At the PBEsol+U level, MgMoN<sub>2</sub> (magnesium molybdenum nitride) [P6<sub>3</sub>/mmc, hexagonal] shows a calculated E<sub>g</sub>^dir of 1.641 eV.
At the HSE06 hybrid DFT level, Mg<sub>2</sub>HfTiO<sub>6</sub> (magnesium hafnium titanium oxide) [R3, rhombohedral] (+0.75% axial strain in the [0001] direction) shows a calculated E<sub>g</sub>^dir of 5.493 eV.
At the HSE06 hybrid DFT level, ReSTe [F-43m] shows a calculated E<sub>g</sub>^dir of 1.165 eV, a Voigt–Reuss–Hill shear modulus of 52.41 GPa, a VRH Young's modulus of 130.0 GPa, a C<sub>11</sub> of 143.1 GPa, a C<sub>12</sub> of 53.64 GPa and a C<sub>44</sub> of 58.28 GPa.
According to DFT (PBEsol), MgHgC<sub>4</sub>N<sub>4</sub>S<sub>4</sub> [I-4, tetragonal] (cell parameters taken from CdHgC<sub>4</sub>N<sub>4</sub>S<sub>4</sub>) has a calculated E<sub>g</sub>^dir of 2.867 eV.